Computed values

Compound; Symmetry; Case; Functional; Remark; Electron effective mass [m_e]
Al₂K₃P₃; P2₁/m; -; r2SCAN+rVV10; -; 1.10
Ag2InGaO4; P-3m1; -; r2SCAN+D4; -; 0.32
MoMgCa₂O₆; C2/m; -; r²SCAN; -; 1.60
Bi₂Ga₂SeS; Cm; (1+1) SL; r2SCAN+D3(BJ); -; 0.27
AcIn₂TlBr₆; R3; -; r2SCAN+rVV10; -; 1.50
Al₄PAs₂Sb; P4̄2m; -; mBJ; -; 0.26
AlNaS₂; R3̄m; -; HSE; -; 0.28
C6H4N2O; P21/c; -; mTASK; doubtful; 6.17